Calculated properties

Task: estimate the r2SCAN meta-GGA result for ZnCl2 (space group I-42d).
Answer: total magnetic moment per formula unit 0.00 μB

Q: What does r2SCAN meta-GGA give for orthorhombic Ba₂Ag₃In₂ (space group Cmcm, #63)?
A: The net moment is 0.00 μB/formula unit.

Q: What does r²SCAN+rVV10 give for hexagonal Ni₃SnTe₄ (space group P6₃/mmc, #194)?
A: The net magnetic moment is 0.00 μB per formula unit.

Q: What does r²SCAN+U give for FeAl2F9 (space group P-3m1)?
A: The net magnetic moment is 0.00 μB per formula unit.

Q: What does HSE03 give for tetragonal Cu₂FeBr₄ (space group I4̄2m, #121)?
A: The net moment per formula unit is 0.00 μB.

Q: What does r²SCAN+U give for Ca2MnFeO5 (space group Pnma)?
A: The magnetic moment is 0.00 μB per formula unit.

Q: What does r²SCAN+U give for NiB4O7 (space group Ama2)?
A: The net moment per formula unit is 0.00 μB.

Task: estimate the MS1 result for NaMoIn2F6 (space group Fm-3m) (remark: another spin order may be lower).
Answer: net magnetic moment 3.0 μB/formula unit

Q: What does r2SCAN meta-GGA give for hexagonal Zr₄AgC₂ (space group P6₃/mmc, #194) (remark: the magnetic order is undecided)?
A: The net magnetic moment is 0.70 μB per formula unit.

Q: What does r2SCAN meta-GGA give for ScInS3 (space group I41/amd)?
A: The net moment is 0.00 μB/formula unit.

Q: What does r²SCAN+rVV10 give for AgCo7 (space group P-6m2) (remark: another spin order may be lower)?
A: The total spin moment per formula unit is 12.63 μB.

Q: What does r2SCAN meta-GGA give for monoclinic Ba₂Sr₃P₃H (space group C2/m, #12)?
A: The total magnetic moment per formula unit is 0.00 μB.

Q: What does r2SCAN meta-GGA give for K2Ge4Se4S5 (space group P1)?
A: The net magnetic moment is 0.00 μB per formula unit.

Task: estimate the r2SCAN meta-GGA result for Ti3GaAl2 (space group P-3m1).
Answer: net magnetic moment 0.71 μB per formula unit

Q: What does r2SCAN meta-GGA give for orthorhombic Ag₂Zn₂SiO₅ (space group Cmcm, #63)?
A: The total magnetization per formula unit is 0.00 Bohr magnetons.

Task: estimate the r2SCAN meta-GGA result for hexagonal Co₁₂PdRu₃ (space group P6̄m2, #187) (remark: another spin order may be lower).
Answer: magnetic moment 22.33 μB/formula unit